With r²SCAN+U, we obtain for CrVO3 [R-3] (at 300 K) an a-axis lattice thermal conductivity of a single 100 nm grain of 18 W/m-K, an intragrain lattice thermal conductivity along b for a grain size of 100 nm of 18 W/m-K and an intragrain lattice thermal conductivity along c for a grain size of 100 nm of 19 W/m-K.
Calculations on HoSI [Pmmn, #59] (at 600 K) with r²SCAN+rVV10 yield an a-axis lattice thermal conductivity of a single 100 nm grain of 1.3 W/m-K, an intragrain lattice thermal conductivity along b for a grain size of 100 nm of 1.3 W/m-K and an intragrain lattice thermal conductivity along c for a grain size of 100 nm of 0.19 W/m-K.
With DFT (r2SCAN), we obtain for L-LiTa$_{3}$O$_{8}$ (at 300 K) an a-axis lattice thermal conductivity of a single 100 nm grain of 2.3 W/m-K, an intragrain lattice thermal conductivity along b for a grain size of 100 nm of 3.0 W/m-K and an intragrain lattice thermal conductivity along c for a grain size of 100 nm of 2.0 W/m-K.
Calculations on NaNbS$_{2}$ [P6$_{3}$/mmc, #194] (at 600 K) with DFT (r2SCAN) yield an a-axis lattice thermal conductivity of a single 100 nm grain of 6.5 W/m-K, an intragrain lattice thermal conductivity along b for a grain size of 100 nm of 6.5 W/m-K and an intragrain lattice thermal conductivity along c for a grain size of 100 nm of 1.7 W/m-K.
With r²SCAN+rVV10, we obtain for BaSrMgTe₃ [Pnma] (600 K) an a-axis lattice thermal conductivity of a single 100 nm grain of 0.45 W/m-K, an intragrain lattice thermal conductivity along b for a grain size of 100 nm of 0.71 W/m-K and an intragrain lattice thermal conductivity along c for a grain size of 100 nm of 0.43 W/m-K.
Calculations on KCrSnS4 [Pm] (at 300 K) with DFT (r2SCAN) yield an a-axis lattice thermal conductivity of a single 100 nm grain of 2.5 W/m-K, an intragrain lattice thermal conductivity along b for a grain size of 100 nm of 3.7 W/m-K and an intragrain lattice thermal conductivity along c for a grain size of 100 nm of 0.79 W/m-K.
Calculations on MgAl$_{2}$O$_{4}$ (magnesium aluminate) [P3m1, #156] (at 600 K) with DFT (r2SCAN) yield an a-axis lattice thermal conductivity of a single 100 nm grain of 8.4 W/m-K, an intragrain lattice thermal conductivity along b for a grain size of 100 nm of 8.4 W/m-K and an intragrain lattice thermal conductivity along c for a grain size of 100 nm of 7.7 W/m-K.
With r²SCAN+rVV10, we obtain for Sr4SnSe5 [I4] (at 300 K) an a-axis lattice thermal conductivity of a single 100 nm grain of 2.2 W/m-K, an intragrain lattice thermal conductivity along b for a grain size of 100 nm of 2.2 W/m-K and an intragrain lattice thermal conductivity along c for a grain size of 100 nm of 2.3 W/m-K.
Calculations on InTe [P-6m2] (at 300 K) with r²SCAN+rVV10 yield an a-axis lattice thermal conductivity of a single 100 nm grain of 3.8 W/m-K, an intragrain lattice thermal conductivity along b for a grain size of 100 nm of 3.8 W/m-K and an intragrain lattice thermal conductivity along c for a grain size of 100 nm of 0.60 W/m-K.
With DFT (r2SCAN), we obtain for BaTh(PO4)2 [C2/c] (at 300 K) an a-axis lattice thermal conductivity of a single 100 nm grain of 0.91 W/m-K, an intragrain lattice thermal conductivity along b for a grain size of 100 nm of 1.5 W/m-K and an intragrain lattice thermal conductivity along c for a grain size of 100 nm of 1.3 W/m-K.
Calculations on YScO$_{2}$(O$_{2}$) [Cm, #8] (at 300 K) with DFT (r2SCAN) yield an a-axis lattice thermal conductivity of a single 100 nm grain of 9.5 W/m-K, an intragrain lattice thermal conductivity along b for a grain size of 100 nm of 8.2 W/m-K and an intragrain lattice thermal conductivity along c for a grain size of 100 nm of 6.8 W/m-K.
With r²SCAN+U, we obtain for BaMn(BO$_{3}$)$_{2}$ [R-3, #148] (at 300 K) an a-axis lattice thermal conductivity of a single 100 nm grain of 5.8 W/m-K, an intragrain lattice thermal conductivity along b for a grain size of 100 nm of 5.8 W/m-K and an intragrain lattice thermal conductivity along c for a grain size of 100 nm of 1.7 W/m-K.
With DFT (r2SCAN), we obtain for SrAl$_{2}$(P$_{2}$O$_{7}$)$_{2}$ [P-1, #2] (at 300 K) an a-axis lattice thermal conductivity of a single 100 nm grain of 4.4 W/m-K, an intragrain lattice thermal conductivity along b for a grain size of 100 nm of 3.8 W/m-K and an intragrain lattice thermal conductivity along c for a grain size of 100 nm of 2.6 W/m-K.
With DFT (r2SCAN), we obtain for SrIr$_{2}$P$_{2}$ [P3$_{2}$21, #154] (at 600 K) an a-axis lattice thermal conductivity of a single 100 nm grain of 1.8 W/m-K, an intragrain lattice thermal conductivity along b for a grain size of 100 nm of 1.8 W/m-K and an intragrain lattice thermal conductivity along c for a grain size of 100 nm of 3.3 W/m-K.
Calculations on Li3Gd(BO3)2 [P21/c] (at 600 K) with DFT (r2SCAN) yield an a-axis lattice thermal conductivity of a single 100 nm grain of 1.9 W/m-K, an intragrain lattice thermal conductivity along b for a grain size of 100 nm of 1.5 W/m-K and an intragrain lattice thermal conductivity along c for a grain size of 100 nm of 1.6 W/m-K.
With DFT (r2SCAN), we obtain for BiGaSeO$_{6}$ [P-31c, #163] (at 600 K) an a-axis lattice thermal conductivity of a single 100 nm grain of 2.6 W/m-K, an intragrain lattice thermal conductivity along b for a grain size of 100 nm of 2.6 W/m-K and an intragrain lattice thermal conductivity along c for a grain size of 100 nm of 2.0 W/m-K.